## Ti2IrNiCu2Al2 (No. 115)
DFT-PBEsol results
unit cell volume (8 atoms): 106.2 Å³

## Li2CdGe (No. 225)
DFT (LDA) results
unit cell volume: 243.1 Å³
number of atoms in the cell: 16

## FeAu2Ni4 (No. 166)
EAM (force field) results
unit cell volume (hexagonal axes): 272.3 Å³
number of formula units Z: 3
volume per atom: 12.97 Å³

## muriate of potash
DFT-PBE results
unit cell volume (8 atoms): 259.9 Å³

## AgNb2Se4 (No. 156)
r2SCAN+rVV10 results
unit cell volume: 149.2 Å³
number of formula units Z: 1
volume per atom: 21.31 Å³

## In3AlGaP2As3 (Pm)
MACE-MPA-0 (machine-learned potential) results
unit cell volume: 519.5 Å³
number of formula units Z: 2
volume per atom: 25.98 Å³

## TiBrCl (No. 129)
SevenNet-l3i5 (machine-learned potential) results
unit cell volume (Z = 2): 139.1 Å³

## caesium auride oxide (No. 221)
DFT-r2SCAN results
unit cell volume: 196.5 Å³
number of atoms in the cell: 5